First-principles data

We ran PBEsol, at 300 K with vibrations, on the crystal relaxed again in that on rock-salt SnTe in Fm-3m and found that its cell volume (8 atoms) is 252.8 Å³.